Calculated properties

Task: estimate the r2SCAN+rVV10 result for PdZr₂Te₄ (space group C2/m, No. 12).
Answer: incompressibility 61 GPa

Task: estimate the r2SCAN meta-GGA result for Ba2RhIn2 (space group C2/m).
Answer: incompressibility 32 GPa

Q: What does PET-OMat-S (machine-learned potential) give for Ti₅Co (space group Cmmm, No. 65)?
A: The incompressibility is 117 GPa.

Task: estimate the r2SCAN meta-GGA result for Mg₃CuAu₂ (space group Cmmm, No. 65).
Answer: incompressibility 87 GPa

Q: What does r2SCAN+rVV10 give for CdSbAt (space group P2₁/m, No. 11)?
A: The incompressibility is 15 GPa.

Task: estimate the r2SCAN meta-GGA result for YCu₃Al₂ (space group Cmmm, No. 65).
Answer: incompressibility 114 GPa

Q: What does r2SCAN+U give for Mg6CoMnO8 (space group P4/mmm)?
A: The incompressibility is 169 GPa.

Q: What does r2SCAN meta-GGA give for Ni₃ZnSi₂ (space group P1, No. 1)?
A: The incompressibility is 191 GPa.